Calculated properties

- BiLi₉Sb₂ (Immm): PET-OMAD-S (machine-learned potential) unit-cell volume (Z = 2) 419.5 Å³
- CoTiGe (P6₃mc): hybrid DFT (HSE06) unit-cell volume (Z = 2) 81.74 Å³, volume per atom 13.62 Å³
- Sn₆Si₅Ge (Cm): MACE-MPA-0 (machine-learned potential) unit-cell volume 658.7 Å³, number of atoms in the cell 24
- AgKO₂ (Cmcm): DFT (r2SCAN) unit-cell volume 298.9 Å³, number of formula units Z 4
- MgHgZn3S5 (R3m): DFT (r2SCAN) unit-cell volume (hexagonal axes) 641.5 Å³, number of formula units Z 3, volume per atom 21.38 Å³
- Au₃AgBr₃I (Cm): r2SCAN+SOC unit-cell volume 531.3 Å³, number of formula units Z 2
- Zn₂CdMgTeSe₃ (Cm): DFT (PBEsol) unit-cell volume 417.0 Å³, number of formula units Z 2
- Ag2Te3O8 (P-1): DFT (r2SCAN) unit-cell volume 189.7 Å³, number of atoms in the cell 13, volume per atom 14.59 Å³
- AuPt (Cmmm): PET-OMAD-S (machine-learned potential) unit-cell volume 64.35 Å³, number of formula units Z 2, volume per atom 16.09 Å³
- RaWOS3 (P1): r2SCAN+rVV10 unit-cell volume (Z = 1) 158.5 Å³
- Ru₁₀CrV (P1): DFT (PBEsol) unit-cell volume 157.7 Å³, number of atoms in the cell 12
- NbHfN₂ (P6̄m2): DFT (PBE) unit-cell volume (Z = 1) 44.84 Å³, volume per atom 11.21 Å³
- LuLaNa₂O₄ (I4̄m2): RPBE unit-cell volume 243.1 Å³, number of atoms in the cell 16, volume per atom 15.19 Å³
- RhBaFrH₆ (F4̄3m): DFT (r2SCAN) unit-cell volume (36 atoms) 608.0 Å³, volume per atom 16.89 Å³
- Mn₂ErO₅ (Pbam): r2SCAN+U unit-cell volume 344.0 Å³, number of atoms in the cell 32
- TiTl₂O₅ (C2/m): hybrid DFT (HSE06) unit-cell volume 408.3 Å³, number of formula units Z 4